Simulation summary

Formula	Symmetry	Method	Result
La2Au2GePb	P3m1, No. 156	GGA-PBE	volume of the unit cell (6 atoms) 155.0 Å³
MnFeCo16	C2/m, No. 12	GGA-PBEsol	cell volume 380.7 Å³; number of formula units Z 2
In2NP	P3m1	PET-OMAD-S (machine-learned potential)	unit cell volume (Z = 1) 80.74 Å³
Ti3Cr3Al2C4	P-3m1, No. 164	GGA-PBEsol	unit-cell volume (Z = 1) 132.5 Å³; volume per atom 11.04 Å³
VRh	P4/mmm	GGA-PBEsol	unit cell volume (Z = 1) 26.37 Å³; volume per atom 13.18 Å³
Ca3S2Se	P-3m1, No. 164	PET-OMat-S (machine-learned potential)	volume of the conventional unit cell 146.4 Å³; number of formula units Z 1; volume per atom 24.40 Å³
Zr8AlIn	P4/m, No. 83	r²SCAN	cell volume 222.4 Å³; number of formula units Z 1; volume per atom 22.24 Å³
Mg3ZnO4	P4/mmm	GGA-PBE	volume of the unit cell 78.20 Å³; number of formula units Z 1
Sc2Mg	Cmcm, No. 63	GGA-PBEsol	unit-cell volume 275.9 Å³; number of atoms in the cell 12; volume per atom 22.99 Å³
BaZnNiGa	R3m	GAM	conventional cell volume (hexagonal axes) 298.3 Å³; number of formula units Z 3; volume per atom 24.86 Å³
Zn2SnSiP4	I-4	HSE	volume of the conventional unit cell 333.9 Å³; number of formula units Z 2
Cu2O	Pn-3m	GGA-PBEsol	cell volume V 75.80 Å³; number of formula units Z 2; volume per atom 12.63 Å³
Co5NiGe3Si3	Imm2, No. 44	GGA-PBEsol	unit cell volume (Z = 2) 270.5 Å³
CuAgGa2Se4	I-4, No. 82	r²SCAN	volume of the conventional unit cell 373.2 Å³; number of atoms in the cell 16; volume per atom 23.32 Å³
molybdenum trioxide	P31c, No. 159	r2SCAN+rVV10	unit cell volume 894.3 Å³; number of atoms in the cell 56
CsRbVF5	Cmcm, No. 63	PBE+U	unit cell volume 651.5 Å³; number of atoms in the cell 32
β-NaFeO2-type magnesium silicon nitride	-	PBE+D3	unit-cell volume (16 atoms) 172.4 Å³
defect chalcopyrite CdAl2Te4	-	HSE	cell volume (14 atoms) 462.3 Å³; volume per atom 33.02 Å³
ferric titanate	Cmc21, No. 36	rigid-ion Morse (force field)	unit cell volume (32 atoms) 353.6 Å³
Hf7Ge16SiO48	P2, No. 3	HSE	unit-cell volume (Z = 1) 987.1 Å³
MgHgZnTe3	Cm, No. 8	MACE-MPA-0+D3(BJ) (machine-learned potential)	cell volume V 387.4 Å³; number of formula units Z 2
ZrTaNb4N6	C2/m	r²SCAN	volume of the conventional unit cell 263.5 Å³; number of formula units Z 2
Sc7ZrO4	R3m, No. 160	GGA-PBEsol	volume of the unit cell (hexagonal axes, 36 atoms) 546.8 Å³
GaRhZrO5	Pbam, No. 55	r2SCAN+U	unit-cell volume 338.9 Å³; number of formula units Z 4; volume per atom 10.59 Å³